Within r2SCAN with the coupling to phonons, cubic LiMgPdSi (F-43m) is found to have a Sommerfeld coefficient γ in r2SCAN of 3.70 mJ/(mol K²). Within r2SCAN with the coupling to phonons, trigonal YAlSi2 (P-3m1) is found to have a Sommerfeld coefficient γ in r2SCAN of 3.33 mJ/(mol K²). Zr5Pb3Se (P63/mcm) was studied in r2SCAN with the coupling to phonons, where its Sommerfeld coefficient γ in r2SCAN equals 9.00 mJ/(mol K²). Within r2SCAN with the coupling to phonons, tetragonal BaZnIn3 (I4mm) is found to have a Sommerfeld coefficient γ in r2SCAN of 5.94 mJ/(mol K²). Within r2SCAN with the coupling to phonons, Li5TlB4 (Pmm2) is found to have a Sommerfeld coefficient γ in r2SCAN of 7.90 mJ/(mol K²). Within r2SCAN with the coupling to phonons, monoclinic Y2C2HBr (Cm) is found to have a Sommerfeld coefficient γ in r2SCAN of 7.89 mJ/(mol K²). Within r2SCAN with the coupling to phonons, tetragonal YNb7Zn2 (P4/mmm) is found to have a Sommerfeld coefficient γ in r2SCAN of 91.83 mJ/(mol K²). Within r2SCAN with the coupling to phonons, rhombohedral Li3Al2 (R-3m) is found to have a Sommerfeld coefficient γ in r2SCAN of 2.77 mJ/(mol K²). Within r2SCAN with the coupling to phonons, CuCdSb (F-43m) is found to have a Sommerfeld coefficient γ in r2SCAN of 2.53 mJ/(mol K²). tetragonal TcRu2Si2 (I4mm) was studied in r2SCAN with the coupling to phonons, where its Sommerfeld coefficient γ in r2SCAN equals 8.84 mJ/(mol K²). Within r2SCAN with the coupling to phonons, hexagonal ZrBeSi (P63/mmc) is found to have a Sommerfeld coefficient γ in r2SCAN of 0.97 mJ/(mol K²). hexagonal Hf4AsSe3 (P-6m2) was studied in r2SCAN with the coupling to phonons, where its Sommerfeld coefficient γ in r2SCAN equals 10.97 mJ/(mol K²). Within r2SCAN with the coupling to phonons, orthorhombic HfZnAl (Imma) is found to have a Sommerfeld coefficient γ in r2SCAN of 5.39 mJ/(mol K²). hexagonal Co2AsTe2 (P63/mmc) was studied in r2SCAN with the coupling to phonons, where its Sommerfeld coefficient γ in r2SCAN equals 8.20 mJ/(mol K²). Within r2SCAN with the coupling to phonons, tetragonal Lu2RuZn (P4/mmm) is found to have a Sommerfeld coefficient γ in r2SCAN of 8.68 mJ/(mol K²). tetragonal Y3Sc6Tl2PbC3 (P4/mmm) was studied in r2SCAN with the coupling to phonons, where its Sommerfeld coefficient γ in r2SCAN equals 12.51 mJ/(mol K²).